First-principles data

* Sc2AlN3 [Immm]: PET-MAD-S 1.6+D3(BJ) (machine-learned potential) unit cell volume 122.6 Å³, number of atoms in the cell 12, volume per atom 10.22 Å³
* CaGeSeO$_6$ [P312]: PBEsol unit cell volume (9 atoms) 104.6 Å³, volume per atom 11.62 Å³
* BeP$_8$ [P$\bar{3}$1m]: r2SCAN unit cell volume 127.6 Å³, number of atoms in the cell 9, volume per atom 14.18 Å³
* CrRbSe$_2$O$_6$ [P6$_3$mc]: PBE+U unit cell volume 338.6 Å³, number of atoms in the cell 20
* Pr$_7$BBr$_{12}$ [R$\bar{3}$]: r²SCAN+rVV10 unit cell volume (hexagonal axes, 60 atoms) 1940 Å³
* layered NbLiO$_2$: r2SCAN unit cell volume (8 atoms) 76.18 Å³
* CoIr$_2$MgC [P4/mmm]: HSE06 unit cell volume 63.91 Å³, number of formula units Z 1, volume per atom 12.78 Å³
* AgRu$_2$P$_4$O$_{14}$ [P$\bar{1}$]: r2SCAN unit cell volume (Z = 1) 258.3 Å³